Simulation summary

crystal & symmetry & case & method & median phonon MFP for thermal transport [nm] & median speed of heat-carrying phonons [km/s] & median phonon lifetime (heat-carrying modes) [ps] \\
\hline
3R-cuprous aluminate & - & at 600 K & r2SCAN meta-GGA & 21 & 5.0 & 3.6 \\
Na3SnSi3O9F & C2/m & at 300 K & r2SCAN meta-GGA & 16 & 3.0 & 5.5 \\
RbVP2S7 & C2 & at 600 K & r2SCAN+rVV10 & 1.3 & 1.5 & 0.83 \\
L12 TiPt3 & Pm-3m & at 300 K & r2SCAN meta-GGA & 9.3 & 2.0 & 5.6 \\
Lu2CdS4 & Fd-3m & at 600 K & r2SCAN meta-GGA & 74 & 2.0 & 33 \\
Ba12FeSi3S20 & Pm & at 600 K & r2SCAN+rVV10 & 16 & 2.2 & 6.6 \\
Sr2MnAs2 & Ibam & at 300 K & r2SCAN+rVV10 & 25 & 2.2 & 10 \\
Ag2FeAlO4 & P-3m1 & at 600 K & r2SCAN+U & 17 & 3.9 & 4.6 \\